Simulation summary

We ran r²SCAN+rVV10 on Ca2ZnN2 (I4/mmm, No. 139) and found that its volume of the unit cell is 157.8 Å³ and its number of formula units Z is 2.
When MgBNi3 (Pm-3m, No. 221) is calculated with revTPSS, the volume of the unit cell (5 atoms) is 55.71 Å³ and the volume per atom is 11.14 Å³.
We ran r²SCAN+rVV10 on RbGaCl4 (Pnma, No. 62) and found that its volume of the unit cell is 708.2 Å³ and its number of atoms in the cell is 24.
When Th2S3 (Pnma, No. 62) is calculated with SCAN, the volume of the unit cell (20 atoms) is 466.2 Å³.
When TaCuNi (P63/mmc, No. 194) is calculated with DFT (PBEsol), the volume of the unit cell (Z = 2) is 79.19 Å³.
We ran DFT (PBEsol) on MgZnO2 (P-6m2, No. 187) and found that its volume of the unit cell is 44.77 Å³, its number of formula units Z is 1 and its volume per atom is 11.19 Å³.
When Na2SrSiO4 (I-42m, No. 121) is calculated with SCAN, the volume of the unit cell is 207.2 Å³ and the number of atoms in the cell is 16.
We ran r2SCAN meta-GGA on Sr3AlP3 (P63/m, No. 176) and found that its volume of the unit cell (Z = 2) is 421.4 Å³ and its volume per atom is 30.10 Å³.
When C5H6O4Zn (P2/c, No. 13) is calculated with r²SCAN+rVV10, the volume of the unit cell (64 atoms) is 585.0 Å³.
When SnHg2ZnTe4 (P-4m2, No. 115) is calculated with PET-OMat-S (machine-learned potential), the volume of the unit cell is 297.6 Å³ and the number of atoms in the cell is 8.
We ran DFT (PBEsol) on ordered CsSr0.5Ca0.5I3 (Fm-3m, No. 225) and found that its volume of the unit cell is 1914 Å³ and its number of atoms in the cell is 40.
We ran PET-OMat-S (machine-learned potential) on Hf2TiSiO8 (P2) and found that its volume of the unit cell is 145.4 Å³ and its number of atoms in the cell is 12.
We ran r2SCAN meta-GGA on Lu3CuO5 (P63/mcm, No. 193) and found that its volume of the unit cell is 206.1 Å³ and its number of formula units Z is 2.
We ran DFT (PBEsol) on alpha-Si3N4 (P31c) and found that its volume of the unit cell is 294.6 Å³ and its number of atoms in the cell is 28.
When CuAl2S3I (Cm, No. 8) is calculated with PET-OMat-S (machine-learned potential), the volume of the unit cell (14 atoms) is 317.9 Å³.
When Cu2STe (P-4m2, No. 115) is calculated with SCAN, the volume of the unit cell is 80.88 Å³ and the number of formula units Z is 1.
We ran DFT (PBEsol) on ordered Ga0.5Al0.5Sb (Cm, No. 8) (remark: doubtful: the cells may differ in a second way, such as a distortion that only some of them made, so their differences needn't come from the stated change) and found that its volume of the unit cell (8 atoms) is 180.0 Å³.
When LiBrF2 (R-3m) is calculated with HSE06 hybrid DFT, the volume of the unit cell (hexagonal axes) is 184.1 Å³, the number of formula units Z is 3 and the volume per atom is 15.34 Å³.
We ran r2SCAN meta-GGA on NaFe4N4 (P1, No. 1) and found that its volume of the unit cell is 102.6 Å³ and its number of formula units Z is 1.
We ran r2SCAN meta-GGA on Ba4N2HBr (R-3m) and found that its volume of the unit cell (hexagonal axes) is 639.6 Å³, its number of atoms in the cell is 24 and its volume per atom is 26.65 Å³.
When Ca2Ni2Cu (Immm) is calculated with SevenNet-l3i5 (machine-learned potential), the volume of the unit cell (Z = 2) is 184.6 Å³ and the volume per atom is 18.46 Å³.
When Ti2CN (R-3m, No. 166) is calculated with PET-OMat-S (machine-learned potential), the volume of the unit cell (hexagonal axes, 12 atoms) is 118.9 Å³.
When Sr4Lu3F17 (R-3, No. 148) is calculated with HSE06 hybrid DFT, the volume of the unit cell (hexagonal axes, Z = 6) is 1921 Å³.
We ran DFT-LDA on Ga3PAs2 (Immm, No. 71) and found that its volume of the unit cell is 211.2 Å³, its number of atoms in the cell is 12 and its volume per atom is 17.60 Å³.